Computed values

According to r2SCAN, the (100) facet of yttrium copper arsenide YCuAs2 (I4/mmm) (3.9 Å film) has a mean distance to the nearest neighbour of 2.550 Å, a distance between the film's outermost nuclei of 4.804 Å and a shortest distance between two atoms of 2.424 Å.
According to r2SCAN, the lanthanum sodium bismuth sulfide LaNa2BiS4 (P2/m) (on the lattice of LaAg2BiS4) has a mean distance to the nearest neighbour of 2.822 Å and a mean distance from the Na site to its 6 nearest neighbours of 2.847 Å.
At the r2SCAN level, the hafnium zirconium nickel arsenide Hf2ZrNi4As4 (I-42m) (on the lattice of Hf2ZrNi4Sb4) shows a mean distance to the nearest neighbour of 2.574 Å and a mean distance from the As site to its 4 nearest neighbours of 2.611 Å.
At the r2SCAN level, the tantalum nitride TaN (P-62m) (+1.2% shear strain between [1-100] and [11-20]) shows a mean distance to the nearest neighbour of 2.083 Å, a shortest distance from N to its first shell of neighbours of 2.039 Å and a longest distance from N to its first shell of neighbours of 2.172 Å.